Simulation summary

[r²SCAN] KNO3 phase IV: phonon contribution to the entropy (T = 50 K) = 14.5 J/(mol K), phonon contribution to the entropy (T = 100 K) = 46.0 J/(mol K), phonon contribution to the entropy (T = 200 K) = 91.5 J/(mol K), phonon contribution to the entropy (T = 298 K) = 123.0 J/(mol K), phonon contribution to the entropy (T = 600 K) = 189.0 J/(mol K), phonon contribution to the entropy (T = 1000 K) = 245.5 J/(mol K); vs lab value: standard entropy 133 J/(mol K) (orthorhombic)
[r²SCAN+rVV10] Ca2MgSb2 (Cmc21): phonon contribution to the entropy (T = 50 K) = 25.5 J/(mol K), phonon contribution to the entropy (T = 100 K) = 71.0 J/(mol K), phonon contribution to the entropy (T = 200 K) = 141.0 J/(mol K), phonon contribution to the entropy (T = 298 K) = 187.5 J/(mol K), phonon contribution to the entropy (T = 600 K) = 272.0 J/(mol K), phonon contribution to the entropy (T = 1000 K) = 335.5 J/(mol K)
[r²SCAN] AgZnGaF6 (P-31c): phonon contribution to the entropy (T = 50 K) = 30.6 J/(mol K), phonon contribution to the entropy (T = 100 K) = 81.0 J/(mol K), phonon contribution to the entropy (T = 200 K) = 173.7 J/(mol K), phonon contribution to the entropy (T = 298 K) = 244.8 J/(mol K), phonon contribution to the entropy (T = 600 K) = 388.8 J/(mol K), phonon contribution to the entropy (T = 1000 K) = 500.4 J/(mol K)
[r²SCAN+U] Sr6UO8 (Fm-3m): phonon contribution to the entropy (T = 50 K) = 33 J/(mol K), phonon contribution to the entropy (T = 100 K) = 118 J/(mol K), phonon contribution to the entropy (T = 200 K) = 284 J/(mol K), phonon contribution to the entropy (T = 298 K) = 408 J/(mol K), phonon contribution to the entropy (T = 600 K) = 654 J/(mol K), phonon contribution to the entropy (T = 1000 K) = 840 J/(mol K)
[r²SCAN] Zn2GeSiN4 (I-4): phonon contribution to the entropy (T = 50 K) = 4.8 J/(mol K), phonon contribution to the entropy (T = 100 K) = 24.8 J/(mol K), phonon contribution to the entropy (T = 200 K) = 74.4 J/(mol K), phonon contribution to the entropy (T = 298 K) = 120.8 J/(mol K), phonon contribution to the entropy (T = 600 K) = 230.4 J/(mol K), phonon contribution to the entropy (T = 1000 K) = 324.8 J/(mol K)
[r²SCAN+rVV10] KGe3As3 (Pnma): phonon contribution to the entropy (T = 50 K) = 33.6 J/(mol K), phonon contribution to the entropy (T = 100 K) = 93.1 J/(mol K), phonon contribution to the entropy (T = 200 K) = 187.6 J/(mol K), phonon contribution to the entropy (T = 298 K) = 252.0 J/(mol K), phonon contribution to the entropy (T = 600 K) = 370.3 J/(mol K), phonon contribution to the entropy (T = 1000 K) = 458.5 J/(mol K)
[r²SCAN] Sr7Sn(BO3)6 (R-3): phonon contribution to the entropy (T = 50 K) = 54 J/(mol K), phonon contribution to the entropy (T = 100 K) = 186 J/(mol K), phonon contribution to the entropy (T = 200 K) = 435 J/(mol K), phonon contribution to the entropy (T = 298 K) = 634 J/(mol K), phonon contribution to the entropy (T = 600 K) = 1069 J/(mol K), phonon contribution to the entropy (T = 1000 K) = 1440 J/(mol K)
[r²SCAN] CaZrO3 (R3c): phonon contribution to the entropy (T = 50 K) = 4.0 J/(mol K), phonon contribution to the entropy (T = 100 K) = 20.0 J/(mol K), phonon contribution to the entropy (T = 200 K) = 61.5 J/(mol K), phonon contribution to the entropy (T = 298 K) = 98.0 J/(mol K), phonon contribution to the entropy (T = 600 K) = 174.5 J/(mol K), phonon contribution to the entropy (T = 1000 K) = 235.5 J/(mol K); vs lab value: CaZrO3 (Pnma): standard entropy 100.08 J/(mol K) (298 K)
[r²SCAN+U] kröhnkite-type Na2Mn(SO4)2·2H2O: phonon contribution to the entropy (T = 50 K) = 28 J/(mol K), phonon contribution to the entropy (T = 100 K) = 97 J/(mol K), phonon contribution to the entropy (T = 200 K) = 222 J/(mol K), phonon contribution to the entropy (T = 298 K) = 323 J/(mol K), phonon contribution to the entropy (T = 600 K) = 555 J/(mol K), phonon contribution to the entropy (T = 1000 K) = 758 J/(mol K)
[r²SCAN] KSrBe2(BO3)2F (P63/m): phonon contribution to the entropy (T = 50 K) = 16 J/(mol K), phonon contribution to the entropy (T = 100 K) = 57 J/(mol K), phonon contribution to the entropy (T = 200 K) = 142 J/(mol K), phonon contribution to the entropy (T = 298 K) = 214 J/(mol K), phonon contribution to the entropy (T = 600 K) = 382 J/(mol K), phonon contribution to the entropy (T = 1000 K) = 532 J/(mol K)
[r²SCAN+rVV10] Pb2HgCrO6 (P-1): phonon contribution to the entropy (T = 50 K) = 52 J/(mol K), phonon contribution to the entropy (T = 100 K) = 119 J/(mol K), phonon contribution to the entropy (T = 200 K) = 221 J/(mol K), phonon contribution to the entropy (T = 298 K) = 295 J/(mol K), phonon contribution to the entropy (T = 600 K) = 447 J/(mol K), phonon contribution to the entropy (T = 1000 K) = 568 J/(mol K)
[r²SCAN] Ba2RhNbO6 (P63/mmc): phonon contribution to the entropy (T = 50 K) = 18 J/(mol K), phonon contribution to the entropy (T = 100 K) = 63 J/(mol K), phonon contribution to the entropy (T = 200 K) = 152 J/(mol K), phonon contribution to the entropy (T = 298 K) = 225 J/(mol K), phonon contribution to the entropy (T = 600 K) = 379 J/(mol K), phonon contribution to the entropy (T = 1000 K) = 501 J/(mol K)
[r²SCAN] AlCrSe3 (Pnma): phonon contribution to the entropy (T = 50 K) = 16.0 J/(mol K), phonon contribution to the entropy (T = 100 K) = 50.5 J/(mol K), phonon contribution to the entropy (T = 200 K) = 111.0 J/(mol K), phonon contribution to the entropy (T = 298 K) = 154.5 J/(mol K), phonon contribution to the entropy (T = 600 K) = 237.5 J/(mol K), phonon contribution to the entropy (T = 1000 K) = 300.5 J/(mol K)
[r²SCAN+rVV10] AsI3 (R-3): phonon contribution to the entropy (T = 50 K) = 49.2 J/(mol K), phonon contribution to the entropy (T = 100 K) = 100.8 J/(mol K), phonon contribution to the entropy (T = 200 K) = 164.0 J/(mol K), phonon contribution to the entropy (T = 298 K) = 202.8 J/(mol K), phonon contribution to the entropy (T = 600 K) = 271.6 J/(mol K), phonon contribution to the entropy (T = 1000 K) = 322.4 J/(mol K); vs lab value: standard entropy 213.05 J/(mol K) (298 K)
[r²SCAN+U] Ba2MnTaO6 (I4/mmm): phonon contribution to the entropy (T = 50 K) = 17 J/(mol K), phonon contribution to the entropy (T = 100 K) = 62 J/(mol K), phonon contribution to the entropy (T = 200 K) = 155 J/(mol K), phonon contribution to the entropy (T = 298 K) = 230 J/(mol K), phonon contribution to the entropy (T = 600 K) = 385 J/(mol K), phonon contribution to the entropy (T = 1000 K) = 508 J/(mol K)
[r²SCAN] Sc4BiS2 (Cmcm): phonon contribution to the entropy (T = 50 K) = 21.0 J/(mol K), phonon contribution to the entropy (T = 100 K) = 67.2 J/(mol K), phonon contribution to the entropy (T = 200 K) = 150.5 J/(mol K), phonon contribution to the entropy (T = 298 K) = 211.4 J/(mol K), phonon contribution to the entropy (T = 600 K) = 327.6 J/(mol K), phonon contribution to the entropy (T = 1000 K) = 415.1 J/(mol K)
[r²SCAN] Sr4RhTaO8 (Cmmm): phonon contribution to the entropy (T = 50 K) = 27 J/(mol K), phonon contribution to the entropy (T = 100 K) = 98 J/(mol K), phonon contribution to the entropy (T = 200 K) = 234 J/(mol K), phonon contribution to the entropy (T = 298 K) = 340 J/(mol K), phonon contribution to the entropy (T = 600 K) = 557 J/(mol K), phonon contribution to the entropy (T = 1000 K) = 728 J/(mol K)
[r²SCAN+rVV10] C8H16Au2N8Zn (C2/m): phonon contribution to the entropy (T = 50 K) = 88 J/(mol K), phonon contribution to the entropy (T = 100 K) = 192 J/(mol K), phonon contribution to the entropy (T = 200 K) = 368 J/(mol K), phonon contribution to the entropy (T = 298 K) = 508 J/(mol K), phonon contribution to the entropy (T = 600 K) = 836 J/(mol K), phonon contribution to the entropy (T = 1000 K) = 1152 J/(mol K)
[r²SCAN] KSmF4 (Pnma): phonon contribution to the entropy (T = 50 K) = 10.2 J/(mol K), phonon contribution to the entropy (T = 100 K) = 41.4 J/(mol K), phonon contribution to the entropy (T = 200 K) = 106.8 J/(mol K), phonon contribution to the entropy (T = 298 K) = 156.6 J/(mol K), phonon contribution to the entropy (T = 600 K) = 255.0 J/(mol K), phonon contribution to the entropy (T = 1000 K) = 330.0 J/(mol K)
[r²SCAN] Ba4Cu3ScO9 (Pm-3n): phonon contribution to the entropy (T = 50 K) = 29 J/(mol K), phonon contribution to the entropy (T = 100 K) = 112 J/(mol K), phonon contribution to the entropy (T = 200 K) = 284 J/(mol K), phonon contribution to the entropy (T = 298 K) = 418 J/(mol K), phonon contribution to the entropy (T = 600 K) = 688 J/(mol K), phonon contribution to the entropy (T = 1000 K) = 899 J/(mol K)
[r²SCAN+rVV10] Cd5Te4S (R3m): phonon contribution to the entropy (T = 50 K) = 105 J/(mol K), phonon contribution to the entropy (T = 100 K) = 217 J/(mol K), phonon contribution to the entropy (T = 200 K) = 367 J/(mol K), phonon contribution to the entropy (T = 298 K) = 462 J/(mol K), phonon contribution to the entropy (T = 600 K) = 633 J/(mol K), phonon contribution to the entropy (T = 1000 K) = 760 J/(mol K)
[r²SCAN] monazite-type CaSeO4 (P21/c): phonon contribution to the entropy (T = 50 K) = 9.6 J/(mol K), phonon contribution to the entropy (T = 100 K) = 34.8 J/(mol K), phonon contribution to the entropy (T = 200 K) = 85.2 J/(mol K), phonon contribution to the entropy (T = 298 K) = 125.4 J/(mol K), phonon contribution to the entropy (T = 600 K) = 212.4 J/(mol K), phonon contribution to the entropy (T = 1000 K) = 283.8 J/(mol K)
[r²SCAN] Nd3AgSiS7 (P63): phonon contribution to the entropy (T = 50 K) = 37 J/(mol K), phonon contribution to the entropy (T = 100 K) = 120 J/(mol K), phonon contribution to the entropy (T = 200 K) = 263 J/(mol K), phonon contribution to the entropy (T = 298 K) = 365 J/(mol K), phonon contribution to the entropy (T = 600 K) = 563 J/(mol K), phonon contribution to the entropy (T = 1000 K) = 713 J/(mol K)
[r²SCAN+rVV10] SnSe2 (R-3m): phonon contribution to the entropy (T = 50 K) = 15.9 J/(mol K), phonon contribution to the entropy (T = 100 K) = 44.4 J/(mol K), phonon contribution to the entropy (T = 200 K) = 87.3 J/(mol K), phonon contribution to the entropy (T = 298 K) = 115.5 J/(mol K), phonon contribution to the entropy (T = 600 K) = 166.5 J/(mol K), phonon contribution to the entropy (T = 1000 K) = 204.6 J/(mol K); vs lab value: SnSe2 (P-3m1): standard entropy 118 J/(mol K) (298 K)
[r²SCAN] Cu2InAlSe4 (I-42m): phonon contribution to the entropy (T = 50 K) = 42.4 J/(mol K), phonon contribution to the entropy (T = 100 K) = 111.2 J/(mol K), phonon contribution to the entropy (T = 200 K) = 219.2 J/(mol K), phonon contribution to the entropy (T = 298 K) = 291.2 J/(mol K), phonon contribution to the entropy (T = 600 K) = 426.4 J/(mol K), phonon contribution to the entropy (T = 1000 K) = 527.2 J/(mol K)
[r²SCAN] Sr4AlRuO8 (Cmmm): phonon contribution to the entropy (T = 50 K) = 15 J/(mol K), phonon contribution to the entropy (T = 100 K) = 73 J/(mol K), phonon contribution to the entropy (T = 200 K) = 196 J/(mol K), phonon contribution to the entropy (T = 298 K) = 298 J/(mol K), phonon contribution to the entropy (T = 600 K) = 515 J/(mol K), phonon contribution to the entropy (T = 1000 K) = 686 J/(mol K)
[r²SCAN+U+rVV10] Na3MoCl6 (P-31c): phonon contribution to the entropy (T = 50 K) = 43 J/(mol K), phonon contribution to the entropy (T = 100 K) = 124 J/(mol K), phonon contribution to the entropy (T = 200 K) = 257 J/(mol K), phonon contribution to the entropy (T = 298 K) = 348 J/(mol K), phonon contribution to the entropy (T = 600 K) = 516 J/(mol K), phonon contribution to the entropy (T = 1000 K) = 642 J/(mol K)
[r²SCAN] zircon-type ScAsO4: phonon contribution to the entropy (T = 50 K) = 3.6 J/(mol K), phonon contribution to the entropy (T = 100 K) = 21.0 J/(mol K), phonon contribution to the entropy (T = 200 K) = 64.8 J/(mol K), phonon contribution to the entropy (T = 298 K) = 103.2 J/(mol K), phonon contribution to the entropy (T = 600 K) = 189.0 J/(mol K), phonon contribution to the entropy (T = 1000 K) = 260.4 J/(mol K)
[r²SCAN] cotunnite-type SrH2 (Pnma): phonon contribution to the entropy (T = 50 K) = 5.4 J/(mol K), phonon contribution to the entropy (T = 100 K) = 16.5 J/(mol K), phonon contribution to the entropy (T = 200 K) = 33.3 J/(mol K), phonon contribution to the entropy (T = 298 K) = 47.7 J/(mol K), phonon contribution to the entropy (T = 600 K) = 84.0 J/(mol K), phonon contribution to the entropy (T = 1000 K) = 117.6 J/(mol K); vs lab value: standard entropy 11.9 cal/(mol K) (298.15 K)
[r²SCAN] Ba(SCN)Cl (P21/m): phonon contribution to the entropy (T = 50 K) = 21.5 J/(mol K), phonon contribution to the entropy (T = 100 K) = 60.0 J/(mol K), phonon contribution to the entropy (T = 200 K) = 117.5 J/(mol K), phonon contribution to the entropy (T = 298 K) = 156.5 J/(mol K), phonon contribution to the entropy (T = 600 K) = 232.0 J/(mol K), phonon contribution to the entropy (T = 1000 K) = 291.0 J/(mol K)
[r²SCAN] BiInO3 (Pnma): phonon contribution to the entropy (T = 50 K) = 14.0 J/(mol K), phonon contribution to the entropy (T = 100 K) = 41.0 J/(mol K), phonon contribution to the entropy (T = 200 K) = 91.0 J/(mol K), phonon contribution to the entropy (T = 298 K) = 130.0 J/(mol K), phonon contribution to the entropy (T = 600 K) = 209.5 J/(mol K), phonon contribution to the entropy (T = 1000 K) = 271.5 J/(mol K)
[r²SCAN+rVV10] P2TeO7 (P-1): phonon contribution to the entropy (T = 50 K) = 14 J/(mol K), phonon contribution to the entropy (T = 100 K) = 45 J/(mol K), phonon contribution to the entropy (T = 200 K) = 111 J/(mol K), phonon contribution to the entropy (T = 298 K) = 168 J/(mol K), phonon contribution to the entropy (T = 600 K) = 300 J/(mol K), phonon contribution to the entropy (T = 1000 K) = 415 J/(mol K); vs lab value: P2TeO7 (phase not stated): standard entropy 174 J/(mol K) (298 K)